Simulation summary

We ran LDA on HfAs (No. 160) and found that its volume of the unit cell (hexagonal axes, Z = 6) is 226.9 Å³.

We ran MACE-MPA-0 (machine-learned potential) on TiAlSe (P4/nmm) and found that its volume of the unit cell (Z = 2) is 105.9 Å³.

When K2SnGeI6 (No. 6) is calculated with PET-MAD-S 1.6 (machine-learned potential), the volume of the unit cell is 434.1 Å³ and the number of formula units Z is 1.

When Y3PdGa12 (P4/mmm) is calculated with r2SCAN, the volume of the unit cell (16 atoms) is 294.6 Å³ and the volume per atom is 18.41 Å³.

We ran LDA on Sc2PtZn (No. 225) and found that its volume of the unit cell (Z = 4) is 271.2 Å³.

We ran r2SCAN+D3(BJ) on In3GaTe4I4 (No. 1) and found that its volume of the unit cell is 462.5 Å³ and its number of atoms in the cell is 12.

We ran HSE06 on In2Al3P3As2 (No. 8) and found that its volume of the unit cell is 467.3 Å³ and its number of formula units Z is 2.

We ran PBE on FeCoP (Pnma) and found that its volume of the unit cell (12 atoms) is 130.4 Å³.

When Ca13Pd2 (P-1) is calculated with r2SCAN, the volume of the unit cell (15 atoms) is 582.9 Å³.

When CoSe (No. 194) is calculated with PBEsol, the volume of the unit cell (4 atoms) is 55.73 Å³.

When Cs8PaO6 (No. 148) is calculated with r2SCAN+rVV10, the volume of the unit cell (hexagonal axes, Z = 3) is 1562 Å³.

When RbAuS (No. 63) is calculated with r2SCAN, the volume of the unit cell (12 atoms) is 363.1 Å³ and the volume per atom is 30.26 Å³.

We ran r2SCAN on Pt5Ga (No. 189) and found that its volume of the unit cell is 90.92 Å³, its number of formula units Z is 1 and its volume per atom is 15.15 Å³.

When CsPaSc2As2Te2 (No. 166) is calculated with r2SCAN, the volume of the unit cell (hexagonal axes) is 687.1 Å³ and the number of atoms in the cell is 24.

When In2Al5As4Sb3 (No. 160) is calculated with PBEsol, the volume of the unit cell (hexagonal axes) is 1130 Å³ and the number of formula units Z is 3.

When cubic BaNbO3 is calculated with MACE-MPA-0 (machine-learned potential), the volume of the unit cell (5 atoms) is 71.52 Å³.

When YMgNi (Cmcm) is calculated with r2SCAN, the volume of the unit cell (12 atoms) is 254.8 Å³.

We ran r2SCAN+rVV10 on YSbSe3 (No. 11) and found that its volume of the unit cell is 283.6 Å³, its number of atoms in the cell is 10 and its volume per atom is 28.36 Å³.

When LiSbSe2 (No. 166) is calculated with PBEsol, the volume of the unit cell (hexagonal axes) is 268.6 Å³ and the number of atoms in the cell is 12.

We ran revPBE on Er-211 (BaEr2CuO5) and found that its volume of the unit cell is 505.4 Å³ and its number of formula units Z is 4.

When NbAs (No. 187) is calculated with HSE06, the volume of the unit cell (2 atoms) is 34.49 Å³ and the volume per atom is 17.24 Å³.

When Ni2RhSi6 (I4/mmm) is calculated with r2SCAN, the volume of the unit cell (18 atoms) is 244.3 Å³.

We ran r2SCAN on Hg6S2Se3Te (P3m1) and found that its volume of the unit cell is 351.8 Å³, its number of formula units Z is 1 and its volume per atom is 29.32 Å³.

When LaRuSi3 (No. 107) is calculated with r2SCAN, the volume of the unit cell (Z = 2) is 181.0 Å³ and the volume per atom is 18.10 Å³.